Simulation summary

[r²SCAN+rVV10] SmErNCl3 in C2/m: electron DOS mass mde = 1.6 m_e, effective conduction band density of states (300 K) = 4.9e+19 cm⁻³, ΔE to next CB = 1.42 eV, effective mass of holes = 2.3 m_e, valence band DOS mass = 7.5 m_e, effective density of states at the valence band edge at 300 K = 5.1e+20 cm⁻³